Task: estimate the r2SCAN+SOC result for CrSnSe3 (P21/m, No. 11).
Answer: MAE per unit volume 0.25 MJ/m³

Task: estimate the r2SCAN+SOC result for Hg3MnO2F6 (P-3m1).
Answer: MAE per unit volume -0.039 MJ/m³ and E_MCA -0.046 meV per magnetic atom

Q: What does r2SCAN+SOC give for MnPt4Cu3 (I4/mmm, No. 139)?
A: The MAE per unit volume is 0.62 MJ/m³ and the E_MCA is 0.42 meV per magnetic atom.

In experiments on MnSe2 (P-3m1), the saturation moment per atom is 1.3 μB (monolayer, film, approximate, MBE-grown on GaSe-seeded GaAs).
Task: estimate the r2SCAN+SOC result for MnSe2 (R-3m, No. 166).
Answer: MAE per unit volume 0.97 MJ/m³, E_MCA 0.39 meV per magnetic atom, μ₀H_a 4.5 T, magnetic hardness parameter √(K/(μ₀M_s²)) 2.03, theoretical maximum energy product 59 kJ/m³ and spin magnetization 0.54 T

Task: estimate the r2SCAN+SOC result for Ni7Pd5 (C2/m, No. 12).
Answer: MAE per unit volume 0.55 MJ/m³, E_MCA 0.075 meV per magnetic atom, μ₀H_a 2.4 T, magnetic hardness parameter √(K/(μ₀M_s²)) 1.47, theoretical maximum energy product 64 kJ/m³ and spin magnetization 0.57 T

Task: estimate the r2SCAN+SOC result for CsRu(PO4)2 (P-3, No. 147).
Answer: MAE per unit volume 0.72 MJ/m³ and E_MCA 0.84 meV per magnetic atom

Task: estimate the r2SCAN+SOC result for TaFe2Ni (P4/mmm).
Answer: MAE per unit volume 4.47 MJ/m³, μ₀H_a 17 T, magnetic hardness parameter √(K/(μ₀M_s²)) 3.53, theoretical maximum energy product 90 kJ/m³ and spin magnetization 0.67 T

Q: What does r2SCAN+SOC give for Sr2GaRuO6 (C2/m, No. 12)?
A: The MAE per unit volume is 0.26 MJ/m³ and the E_MCA is 0.20 meV per magnetic atom.

Task: estimate the r2SCAN+SOC result for MnSc2SnO6 (R3).
Answer: MAE per unit volume 0.020 MJ/m³ and E_MCA 0.015 meV per magnetic atom

Task: estimate the r2SCAN+SOC result for TiCoNiGe (F-43m).
Answer: MAE per unit volume -0.32 MJ/m³ and E_MCA -0.099 meV per magnetic atom

Task: estimate the r2SCAN+SOC result for Sr2CoIr (R3m, No. 160).
Answer: MAE per unit volume 3.71 MJ/m³ and E_MCA 2.8 meV per magnetic atom

Q: What does r2SCAN+SOC give for BiRu2O6 (P-31m, No. 162)?
A: The MAE per unit volume is 1.51 MJ/m³ and the E_MCA is 0.54 meV per magnetic atom.

Q: What does r2SCAN+SOC give for CaFeRuAs2 (I-4m2, No. 119)?
A: The MAE per unit volume is 0.51 MJ/m³ and the E_MCA is 0.29 meV per magnetic atom.

Task: estimate the r2SCAN+SOC result for CrF3 (C2/m, No. 12).
Answer: MAE per unit volume 0.15 MJ/m³, E_MCA 0.045 meV per magnetic atom and spin magnetization 0.71 T

Q: What does r2SCAN+SOC give for La2FeC4 (Ibam, No. 72)?
A: The MAE per unit volume is 0.62 MJ/m³ and the E_MCA is 0.42 meV per magnetic atom.

Task: estimate the r2SCAN+SOC result for Rh2MnIn (P4/mmm, No. 123).
Answer: MAE per unit volume -0.26 MJ/m³, E_MCA -0.099 meV per magnetic atom and spin magnetization 0.89 T

Task: estimate the r2SCAN+SOC result for Sr3MnTi2O9 (P-3m1, No. 164).
Answer: MAE per unit volume 0.0012 MJ/m³ and E_MCA 0.0013 meV per magnetic atom

Q: What does r2SCAN+SOC give for ZrVAs (I4/mmm)?
A: The MAE per unit volume is 0.25 MJ/m³ and the E_MCA is 0.078 meV per magnetic atom.

Task: estimate the r2SCAN+SOC result for Co2RhPt3 (Cmmm, No. 65).
Answer: MAE per unit volume 5.34 MJ/m³, E_MCA 1.4 meV per magnetic atom, μ₀H_a 15 T, magnetic hardness parameter √(K/(μ₀M_s²)) 2.88, theoretical maximum energy product 161 kJ/m³ and spin magnetization 0.90 T

Q: What does r2SCAN+SOC give for hexagonal CsMnF3 (P63/mmc, No. 194)?
A: The MAE per unit volume is -0.073 MJ/m³ and the E_MCA is -0.039 meV per magnetic atom.

Task: estimate the r2SCAN+SOC result for FeMoCl6 (P-31c, No. 163).
Answer: MAE per unit volume 0.11 MJ/m³ and E_MCA 0.066 meV per magnetic atom

Q: What does r2SCAN+SOC give for Ni8Si (I4/mmm, No. 139)?
A: The MAE per unit volume is -0.52 MJ/m³, the E_MCA is -0.039 meV per magnetic atom and the spin magnetization is 0.51 T.

Task: estimate the r2SCAN+SOC result for V6Mn5Fe (Immm).
Answer: MAE per unit volume 0.023 MJ/m³, E_MCA 0.0019 meV per magnetic atom and spin magnetization 0.14 T

Q: What does r2SCAN+SOC give for Ca6MnO8 (Fm-3m, No. 225)?
A: The MAE per unit volume is -0.0052 MJ/m³ and the E_MCA is -0.0068 meV per magnetic atom.

Task: estimate the r2SCAN+SOC result for MnCuZnGa (Pmmm).
Answer: MAE per unit volume 0.54 MJ/m³ and E_MCA 0.18 meV per magnetic atom

Q: What does r2SCAN+SOC give for Mn3NiIr4 (Pmmm, No. 47)?
A: The MAE per unit volume is 5.29 MJ/m³, the E_MCA is 0.88 meV per magnetic atom, the μ₀H_a is 33 T, the magnetic hardness parameter √(K/(μ₀M_s²)) is 6.34, the theoretical maximum energy product is 33 kJ/m³ and the spin magnetization is 0.41 T.

Task: estimate the r2SCAN+SOC result for V2Pd6Au (Fmmm).
Answer: MAE per unit volume 0.90 MJ/m³ and E_MCA 0.38 meV per magnetic atom

Task: estimate the r2SCAN+SOC result for MnTa2F12 (P-1, No. 2).
Answer: MAE per unit volume 0.021 MJ/m³, E_MCA 0.026 meV per magnetic atom and spin magnetization 0.29 T

Q: What does r2SCAN+SOC give for Fe2Pd6Ag (C2/m, No. 12)?
A: The MAE per unit volume is 0.34 MJ/m³, the E_MCA is 0.14 meV per magnetic atom, the μ₀H_a is 1.2 T, the magnetic hardness parameter √(K/(μ₀M_s²)) is 0.92, the theoretical maximum energy product is 101 kJ/m³ and the spin magnetization is 0.71 T.

Task: estimate the r2SCAN+SOC result for Mn3FePt12 (P4/mmm).
Answer: MAE per unit volume -0.28 MJ/m³, E_MCA -0.10 meV per magnetic atom and spin magnetization 0.92 T

Q: What does r2SCAN+SOC give for Ta2MnFeIr2Zn2 (P-4m2, No. 115)?
A: The MAE per unit volume is -4.37 MJ/m³, the E_MCA is -1.6 meV per magnetic atom and the spin magnetization is 0.15 T.

Task: estimate the r2SCAN+SOC result for Ti3PtZn2 (P4mm, No. 99).
Answer: MAE per unit volume 0.11 MJ/m³ and E_MCA 0.065 meV per magnetic atom